Calculated properties

Crystal & Symmetry & Theory & Net magnetic moment [μB/formula unit] \\
\hline
Li$_{5}$Cr$_{3}$O$_{7}$ & P2$_{1}$/m & DFT-r2SCAN & 0.00 \\
BaCaAu$_{2}$As$_{2}$ & Pnnm & r2SCAN+rVV10 & 0.00 \\
AuSiP & R3m & optB86b-vdW & 0.00 \\
Y$_{3}$NiBi$_{3}$ & I-4m2 & DFT-r2SCAN & 0.00 \\